When free carriers (electrons) in Cu2CdSnTeSe3 (Cm, No. 8) is calculated with HSE06 with spin–orbit coupling, the Seebeck coefficient at 600 K (doping 1e+18 per cm³) is -286 μV/K, the Seebeck coefficient at 600 K (doping 1e+19 per cm³) is -133 μV/K and the Seebeck coefficient at 600 K (doping 1e+20 per cm³) is -77 μV/K. When mobile holes (h⁺) in Na3AlAs2 (Ibam, No. 72) is calculated with r²SCAN with spin–orbit coupling, the Seebeck coefficient at 600 K (doping 1e+18 per cm³) is 743 μV/K, the Seebeck coefficient at 600 K (doping 1e+19 per cm³) is 545 μV/K, the Seebeck coefficient at 600 K (doping 1e+20 per cm³) is 347 μV/K and the Seebeck coefficient at 600 K (doping 1e+21 per cm³) is 152 μV/K. We ran r²SCAN with spin–orbit coupling on electrons in Zn2In2S5 (P63mc) (remark: The undoped crystal's own electrons and holes change the coefficient by 10 μV/K or more up to 10¹⁸ per cm³ at 600 K and up to 10¹⁹ at 900 K, and the second set's often at heavier doping and lower temperature too. Those values hang on the gap, and on giving electrons and holes the same relaxation time. r2SCAN usually makes a gap too narrow. HSE06 gives these bands a gap of 0.85 eV) and found that its Seebeck coefficient at 600 K (doping 1e+18 per cm³) is -278 μV/K, its Seebeck coefficient at 600 K (doping 1e+19 per cm³) is -188 μV/K and its Seebeck coefficient at 600 K (doping 1e+20 per cm³) is -58 μV/K. When mobile holes (h⁺) in SrSi2O5 (Cmce, No. 64) is calculated with r²SCAN with spin–orbit coupling, the Seebeck coefficient at 600 K (doping 1e+18 per cm³) is 726 μV/K, the Seebeck coefficient at 600 K (doping 1e+19 per cm³) is 527 μV/K, the Seebeck coefficient at 600 K (doping 1e+20 per cm³) is 330 μV/K and the Seebeck coefficient at 600 K (doping 1e+21 per cm³) is 138 μV/K. We ran HSE06 with spin–orbit coupling on free carriers (electrons) in ZrSnO4 (I4_1/a, No. 88) and found that its Seebeck coefficient at 600 K (doping 1e+18 per cm³) is -496 μV/K, its Seebeck coefficient at 600 K (doping 1e+19 per cm³) is -301 μV/K, its Seebeck coefficient at 600 K (doping 1e+20 per cm³) is -128 μV/K and its Seebeck coefficient at 600 K (doping 1e+21 per cm³) is -68 μV/K. When free carriers (electrons) in CaGaSbO5 (C2/c, No. 15) is calculated with HSE06 with spin–orbit coupling, the Seebeck coefficient at 600 K (doping 1e+18 per cm³) is -452 μV/K, the Seebeck coefficient at 600 K (doping 1e+19 per cm³) is -258 μV/K and the Seebeck coefficient at 600 K (doping 1e+20 per cm³) is -96 μV/K. We ran HSE06 with spin–orbit coupling on free carriers (electrons) in ordered Ga0.75Al0.25N (P-43m, No. 215) and found that its Seebeck coefficient at 600 K (doping 1e+18 per cm³) is -399 μV/K, its Seebeck coefficient at 600 K (doping 1e+19 per cm³) is -210 μV/K and its Seebeck coefficient at 600 K (doping 1e+20 per cm³) is -69 μV/K. When electrons in BaY2Si3O10 (P21/m) is calculated with r²SCAN with spin–orbit coupling, the Seebeck coefficient at 600 K (doping 1e+18 per cm³) is -490 μV/K, the Seebeck coefficient at 600 K (doping 1e+19 per cm³) is -294 μV/K, the Seebeck coefficient at 600 K (doping 1e+20 per cm³) is -121 μV/K and the Seebeck coefficient at 600 K (doping 1e+21 per cm³) is -28 μV/K. When free carriers (electrons) in CaSb2O4 (C2/m, No. 12) is calculated with r²SCAN with spin–orbit coupling, the Seebeck coefficient at 600 K (doping 1e+18 per cm³) is -686 μV/K, the Seebeck coefficient at 600 K (doping 1e+19 per cm³) is -488 μV/K, the Seebeck coefficient at 600 K (doping 1e+20 per cm³) is -294 μV/K and the Seebeck coefficient at 600 K (doping 1e+21 per cm³) is -133 μV/K. When free carriers (electrons) in MgZrO3 (R3c, No. 161) is calculated with r²SCAN with spin–orbit coupling, the Seebeck coefficient at 600 K (doping 1e+18 per cm³) is -831 μV/K, the Seebeck coefficient at 600 K (doping 1e+19 per cm³) is -632 μV/K, the Seebeck coefficient at 600 K (doping 1e+20 per cm³) is -434 μV/K and the Seebeck coefficient at 600 K (doping 1e+21 per cm³) is -238 μV/K. We ran HSE06 with spin–orbit coupling on free carriers (electrons) in BaSbF5 (Pbcm, No. 57) and found that its Seebeck coefficient at 600 K (doping 1e+18 per cm³) is -611 μV/K, its Seebeck coefficient at 600 K (doping 1e+19 per cm³) is -415 μV/K, its Seebeck coefficient at 600 K (doping 1e+20 per cm³) is -234 μV/K and its Seebeck coefficient at 600 K (doping 1e+21 per cm³) is -84 μV/K. When free carriers (electrons) in Sc2O3 (R-3c, No. 167) is calculated with HSE06 with spin–orbit coupling, the Seebeck coefficient at 600 K (doping 1e+18 per cm³) is -830 μV/K, the Seebeck coefficient at 600 K (doping 1e+19 per cm³) is -632 μV/K, the Seebeck coefficient at 600 K (doping 1e+20 per cm³) is -434 μV/K and the Seebeck coefficient at 600 K (doping 1e+21 per cm³) is -239 μV/K.